First-principles data

We ran RPBE on the (112) face of RuThP (I41md) and found that its E_ad of N using RPBE is -0.44 eV.
When the (10-13) face of TcW4P5 (P-6m2) is calculated with RPBE, the E_ad of N using RPBE is -0.81 eV.
When the (0001) face of Pt2IrRe (P63/mmc) is calculated with RPBE, the E_ad of N using RPBE is -0.44 eV, the E_ad of O using RPBE is 0.29 eV and the ΔE_N* − ΔE_O* (RPBE) is -0.73 eV.